Computed values

Crystal & Symmetry & Method & Remark & Result \\
\hline
Sc2Y3Sb3 & P6_3/mcm, #193 & r²SCAN+rVV10 & - & elastic constant C11 148 GPa; elastic constant C12 61.8 GPa; elastic constant C13 24.4 GPa; elastic constant C33 155 GPa; elastic constant C44 40.0 GPa \\
SnSbO4 & Cmmm, #65 & r2SCAN & - & elastic constant C44 57.6 GPa; elastic constant C55 92.6 GPa; elastic constant C66 34.9 GPa \\
ordered Rb0.5Li0.5F & C2/c, #15 & r2SCAN & - & elastic constant C46 0.4 GPa \\
Al2Y4S & C2/m, #12 & r2SCAN & - & elastic constant C46 11.4 GPa \\
FeKH4P4O14 & P-1, #2 & r²SCAN+U+rVV10 & - & elastic constant C24 -16.0 GPa; elastic constant C25 -2.4 GPa; elastic constant C26 -12.5 GPa; elastic constant C34 -13.0 GPa; elastic constant C35 2.0 GPa; elastic constant C36 -20.4 GPa \\
Cs2SnN6H12 & P-3, #147 & r²SCAN+rVV10 & - & elastic constant C15 0.1 GPa \\
WYSrBaO6 & P-1, #2 & r²SCAN+U & - & elastic constant C44 58.5 GPa; elastic constant C55 57.8 GPa; elastic constant C66 87.4 GPa; elastic constant C14 3.0 GPa; elastic constant C15 3.7 GPa; elastic constant C16 -8.2 GPa \\
SrCo(CO3)2 & P-1 & r²SCAN+U & - & elastic constant C11 185 GPa; elastic constant C12 83.0 GPa; elastic constant C13 66.3 GPa; elastic constant C22 185 GPa; elastic constant C23 67.2 GPa; elastic constant C33 99.1 GPa \\
SnTi4ON2 & P-6m2, #187 & r2SCAN & - & elastic constant C11 334 GPa; elastic constant C12 123 GPa; elastic constant C13 116 GPa; elastic constant C33 343 GPa; elastic constant C44 98.6 GPa \\
ZrMg3 & P4/nmm, #129 & r2SCAN & elastically unstable & elastic constant C11 107 GPa; elastic constant C12 10.9 GPa; elastic constant C13 31.8 GPa; elastic constant C33 73.7 GPa; elastic constant C44 26.4 GPa; elastic constant C66 -1.5 GPa \\
InAu4Sc3 & P4/mmm, #123 & r2SCAN & - & elastic constant C11 161 GPa; elastic constant C12 61.3 GPa; elastic constant C13 106 GPa; elastic constant C33 132 GPa; elastic constant C44 50.4 GPa; elastic constant C66 22.4 GPa \\
InSnF7 & P21/c & r2SCAN & - & elastic constant C44 57.3 GPa; elastic constant C55 48.1 GPa; elastic constant C66 42.4 GPa; elastic constant C15 9.4 GPa; elastic constant C25 -24.1 GPa; elastic constant C35 -9.6 GPa \\
ScSe3 & Cmcm, #63 & r²SCAN+rVV10 & - & elastic constant C11 155 GPa; elastic constant C12 13.7 GPa; elastic constant C13 90.3 GPa; elastic constant C22 71.7 GPa; elastic constant C23 13.7 GPa; elastic constant C33 155 GPa \\
Co3Ni2Te3O16 & Cm, #8 & r²SCAN+U & - & elastic constant C44 45.8 GPa; elastic constant C55 44.7 GPa; elastic constant C66 86.4 GPa; elastic constant C15 8.9 GPa; elastic constant C25 3.2 GPa; elastic constant C35 10.0 GPa \\
Co4La3 & Immm, #71 & r2SCAN & - & elastic constant C44 23.6 GPa; elastic constant C55 12.4 GPa; elastic constant C66 19.6 GPa \\
C30H34O2 & P-1, #2 & r²SCAN+rVV10 & - & elastic constant C44 5.4 GPa; elastic constant C55 8.6 GPa; elastic constant C66 3.5 GPa; elastic constant C14 0.3 GPa; elastic constant C15 -5.7 GPa; elastic constant C16 2.6 GPa \\
Fe4Zr3Si4 & Immm, #71 & r2SCAN & - & elastic constant C11 277 GPa; elastic constant C12 99.2 GPa; elastic constant C13 85.2 GPa; elastic constant C22 274 GPa; elastic constant C23 65.0 GPa; elastic constant C33 316 GPa \\
Zr6C5N & C2/m & r2SCAN & - & elastic constant C46 6.1 GPa \\
BiInO3 & C2/c & r2SCAN & - & elastic constant C11 153 GPa; elastic constant C12 39.2 GPa; elastic constant C13 76.9 GPa; elastic constant C22 117 GPa; elastic constant C23 52.8 GPa; elastic constant C33 197 GPa \\
Mg2Pd4GaSn & R-3m & r2SCAN & - & elastic constant C11 205 GPa; elastic constant C12 97.4 GPa; elastic constant C13 85.6 GPa; elastic constant C33 216 GPa; elastic constant C44 40.0 GPa; elastic constant C14 -19.4 GPa \\
ScMgPd6 & P4/mmm & r2SCAN & - & elastic constant C11 183 GPa; elastic constant C12 134 GPa; elastic constant C13 133 GPa; elastic constant C33 181 GPa; elastic constant C44 78.5 GPa; elastic constant C66 79.4 GPa \\
Ga2ZnSc8 & C2/m, #12 & r2SCAN & - & elastic constant C44 56.8 GPa; elastic constant C55 19.2 GPa; elastic constant C66 45.6 GPa; elastic constant C15 -6.2 GPa; elastic constant C25 0.7 GPa; elastic constant C35 -0.8 GPa \\
ordered Zr3In0.75Al0.25 & P4/mmm, #123 & r2SCAN & - & elastic constant C11 148 GPa; elastic constant C12 76.8 GPa; elastic constant C13 76.9 GPa; elastic constant C33 147 GPa; elastic constant C44 75.8 GPa; elastic constant C66 76.7 GPa \\
C22H30FeO4 & P-1, #2 & r²SCAN+rVV10 & - & elastic constant C24 1.6 GPa; elastic constant C25 0.0 GPa; elastic constant C26 -4.3 GPa; elastic constant C34 3.3 GPa; elastic constant C35 -2.6 GPa; elastic constant C36 -0.1 GPa \\
Co2HoSi2 & I4/mmm, #139 & r2SCAN & - & elastic constant C11 291 GPa; elastic constant C12 106 GPa; elastic constant C13 102 GPa; elastic constant C33 262 GPa; elastic constant C44 124 GPa; elastic constant C66 135 GPa \\
EuLi2SiO4 & P3_121, #152 & r2SCAN & - & elastic constant C11 172 GPa; elastic constant C12 55.2 GPa; elastic constant C13 56.9 GPa; elastic constant C33 203 GPa; elastic constant C44 62.4 GPa; elastic constant C14 8.2 GPa \\
RuSe3O9 & Cc, #9 & r2SCAN & - & elastic constant C46 -10.9 GPa \\
SnFeMgLaO6 & Pc, #7 & r²SCAN+U and HSE06 & - & elastic constant C44 76.5 GPa; elastic constant C55 84.6 GPa; elastic constant C66 72.6 GPa; elastic constant C15 1.6 GPa; elastic constant C25 2.7 GPa; elastic constant C35 -6.5 GPa \\
SnTiS2 & R-3m, #166 & r2SCAN & - & elastic constant C11 122 GPa; elastic constant C12 38.4 GPa; elastic constant C13 22.8 GPa; elastic constant C33 160 GPa; elastic constant C44 9.4 GPa; elastic constant C14 -0.9 GPa \\
C6H8ClCuN2 & C2/c, #15 & r²SCAN+rVV10 & - & elastic constant C46 2.0 GPa \\
Th(NO3)2(OH)2·2H2O & C2/c, #15 & r²SCAN+rVV10 & - & elastic constant C46 -0.9 GPa \\
MnCr2Si & Immm, #71 & r2SCAN & - & elastic constant C44 127 GPa; elastic constant C55 151 GPa; elastic constant C66 167 GPa \\